DFT results

monoclinic InTiF$_4$ [C2/c, No. 15] was studied in r2SCAN+U (remark: the magnetic order is undecided), where its total magnetic moment equals 1.00 μB/formula unit.
Within GGA-PBE, tetragonal Pb$_2$InBr$_5$ [I4/mcm, No. 140] is found to have a magnetic moment per formula unit of 0.00 μB.
orthorhombic Mo$_2$GaB$_2$ [Pmmn, No. 59] was studied in GGA-PBEsol, where its magnetic moment equals 0.00 μB/formula unit.
Within r2SCAN+rVV10, tetragonal Ag$_5$Te$_4$ [I4/m, No. 87] is found to have a total magnetization of 0.00 μB per formula unit.
orthorhombic Li$_2$SrMg$_2$P [Cmcm, No. 63] was studied in r²SCAN, where its magnetic moment equals 0.00 μB/formula unit.
La4AuCl3 [I4/mmm] was studied in r2SCAN+rVV10, where its total spin moment equals 0.00 μB per formula unit.
orthorhombic TlAlHf$_2$O$_7$ [Cmcm, No. 63] was studied in r2SCAN+rVV10, where its total magnetic moment per formula unit equals 0.00 μB.
Within GGA-PBEsol, tetragonal GaPaTe [I4/mmm, No. 139] is found to have a net magnetic moment of 0.00 μB/formula unit.